HSE06 predicts that Hg$_{3}$ZnTe$_{4}$ (I$\bar{4}$2m) has a total magnetic moment of 0.00 μB per formula unit.
r2SCAN+rVV10 predicts that Ti$_{2}$Te$_{2}$Se (R$\bar{3}$m) has a net moment of 0.00 μB per formula unit.
PBEsol predicts that Mn$_{4}$GaAlB$_{4}$ (Cmmm) (remark: another spin order may be lower) has a net magnetic moment of 1.45 μB per formula unit.
r2SCAN gives L12 Fe$_{3}$Ga (Pm$\bar{3}$m) a net magnetic moment of 7.27 μB per formula unit.
PBEsol predicts that Tb$_{2}$GeSiH$_{2}$ (Amm2) (remark: 4f moments left out) has a net moment of 0.00 μB/formula unit.
HSE06 gives SrCuMnGe$_{2}$ (C2) (remark: not the ground state) a magnetic moment of 3.79 μB/formula unit.
PBE predicts that CrSeBr (F$\bar{4}$3m) has a total magnetic moment per formula unit of 0.00 μB.
r2SCAN gives ReIr (P$\bar{6}$m2) a total spin moment of 0.00 μB per formula unit.
r2SCAN predicts that K$_{2}$NiMn$_{2}$S$_{4}$ (C222) has a magnetic moment of 0.00 μB per formula unit.
PBE gives Mg2PtAgIn2 (F222) a net magnetic moment of 0.00 μB per formula unit.
AM05 gives FeRh$_{5}$Ga$_{4}$ (P4/mmm) (remark: other calculations of this phase find no net moment) a net moment per formula unit of 4.00 μB.
PBE+U predicts that Cs$_{2}$RbNi$_{3}$F$_{9}$ (P6$_{3}$/mmc) has a total magnetic moment of 0.00 μB/formula unit.
LDA gives Mn$_{5}$Ir (P4/mmm) (remark: doubtful; another spin order may be lower) a magnetic moment of 2.09 μB per formula unit.
PBEsol predicts that CoRhGe (Pnma) has a total spin moment of 0.73 μB/formula unit.
PBE predicts that MnCrAl$_{2}$ (Fm$\bar{3}$m) (remark: another spin order may be lower) has a total magnetic moment of 4.40 μB per formula unit.
r2SCAN predicts that MgRuF$_{6}$ (R$\bar{3}$) has a total magnetic moment per formula unit of 2.0 μB.
PBEsol predicts that Sc5S4 (P-3m1) has a net magnetic moment per formula unit of 0.00 μB.
r2SCAN gives Ba$_{2}$MgO$_{3}$ (C2/c) a total magnetic moment of 0.00 μB/formula unit.
r2SCAN gives GaNb$_{5}$O$_{12}$ (Cmmm) (remark: the magnetic order is undecided) a magnetic moment of 0.00 μB per formula unit.
r2SCAN+U predicts that NaCrTcO$_{4}$ (P1) has a total magnetic moment of 0.00 μB per formula unit.
PBE+U gives Na2Co2O3F2 (C2) a magnetic moment of 0.00 μB per formula unit.
r2SCAN gives Sr2RhSe3F (P21/m) a net moment of 0.00 μB/formula unit.
r2SCAN gives MoPd$_{3}$ (R$\bar{3}$m) a magnetic moment per formula unit of 0.00 μB.
PBEsol predicts that Nb$_{4}$Mn$_{4}$Ni$_{4}$Tl$_{3}$Ga (P$\bar{4}$3m) (remark: not the ground state) has a total magnetic moment of 6.21 μB/formula unit.